Calculated properties

1. RbYCuBr5 (C2/c): r2SCAN+rVV10 DOS effective mass m_d* of the conduction band 0.92 m0, conduction-band effective DOS at room temperature 2.2e+19 per cm³, energy of the next conduction band above the lowest one 0.35 eV, hole effective mass m_h* 5.8 m0, effective hole mass for density of states calculations 8.4 m0, VB effective density of states at room temperature 6.1e+20 per cm³
2. Na2TlCeI6 (R3): r2SCAN+U DOS effective mass m_d* of the conduction band 26 m0, conduction-band effective DOS at room temperature 3.3e+21 per cm³, energy separation to the next conduction band of the same spin 0.00 eV, separation between E_c↑ and E_c↓ 0.89 eV, effective hole mass for density of states calculations 19 m0, VB effective density of states at room temperature 2e+21 per cm³
3. Mn2InTaO6 (R3): r2SCAN+U DOS effective mass m_d* of the conduction band 0.29 m0, conduction-band effective DOS at room temperature 3.9e+18 per cm³, energy separation to the next conduction band of the same spin 0.68 eV, separation between E_c↑ and E_c↓ 0.11 eV, hole effective mass m_h* 3.9 m0, effective hole mass for density of states calculations 3.5 m0
4. C11H17NO2 (P21): r2SCAN+rVV10 DOS effective mass m_d* of the conduction band 3.2 m0, conduction-band effective DOS at room temperature 1.4e+20 per cm³, energy of the next conduction band above the lowest one 0.11 eV, hole effective mass m_h* 5.4 m0, effective hole mass for density of states calculations 5.7 m0, VB effective density of states at room temperature 3.4e+20 per cm³
5. NaDyNiWO6 (P21): r2SCAN+U DOS effective mass m_d* of the conduction band 11 m0, conduction-band effective DOS at room temperature 9.7e+20 per cm³, energy separation to the next conduction band of the same spin 0.00 eV, hole effective mass m_h* 5.9 m0, effective hole mass for density of states calculations 6.1 m0, VB effective density of states at room temperature 3.8e+20 per cm³
6. KNiAsF6 (P3): r2SCAN+U DOS effective mass m_d* of the conduction band 11 m0, conduction-band effective DOS at room temperature 9.3e+20 per cm³, energy separation to the next conduction band of the same spin 0.08 eV, separation between E_c↑ and E_c↓ 0.93 eV, hole effective mass m_h* 12 m0, effective hole mass for density of states calculations 13 m0
7. Cs2PtAs2S6 (P-3): r2SCAN+rVV10 DOS effective mass m_d* of the conduction band 2.3 m0, conduction-band effective DOS at room temperature 8.7e+19 per cm³, energy of the next conduction band above the lowest one 0.95 eV, hole effective mass m_h* 1.6 m0, effective hole mass for density of states calculations 2.1 m0, VB effective density of states at room temperature 7.5e+19 per cm³
8. ZnGe2VO6 (P2_1/c): r2SCAN+U DOS effective mass m_d* of the conduction band 0.44 m0, conduction-band effective DOS at room temperature 7.2e+18 per cm³, energy separation to the next conduction band of the same spin 1.56 eV, effective hole mass for density of states calculations 23 m0, VB effective density of states at room temperature 2.7e+21 per cm³, spacing between the uppermost valence band and the next one of like spin 0.00 eV
9. LiPm2IrO6 (P2_1/c): DFT-r2SCAN DOS effective mass m_d* of the conduction band 4.0 m0, conduction-band effective DOS at room temperature 2e+20 per cm³, energy separation to the next conduction band of the same spin 0.00 eV, hole effective mass m_h* 11 m0, effective hole mass for density of states calculations 10 m0, VB effective density of states at room temperature 8.2e+20 per cm³
10. ZnPdF6 (R-3): DFT-r2SCAN DOS effective mass m_d* of the conduction band 9.1 m0, conduction-band effective DOS at room temperature 6.9e+20 per cm³, energy of the next conduction band above the lowest one 0.30 eV, hole effective mass m_h* 3.6 m0, effective hole mass for density of states calculations 7.6 m0, VB effective density of states at room temperature 5.3e+20 per cm³
11. Sr2InZrS5 (Cmc2_1): DFT-r2SCAN DOS effective mass m_d* of the conduction band 0.55 m0, conduction-band effective DOS at room temperature 1e+19 per cm³, energy separation to the next conduction band of the same spin 0.10 eV, hole effective mass m_h* 8.0 m0, effective hole mass for density of states calculations 5.3 m0, VB effective density of states at room temperature 3e+20 per cm³
12. InRuO4 (P2_1/c): DFT-r2SCAN DOS effective mass m_d* of the conduction band 5.4 m0, conduction-band effective DOS at room temperature 3.2e+20 per cm³, energy separation to the next conduction band of the same spin 0.00 eV, hole effective mass m_h* 4.0 m0, effective hole mass for density of states calculations 10 m0, VB effective density of states at room temperature 8.2e+20 per cm³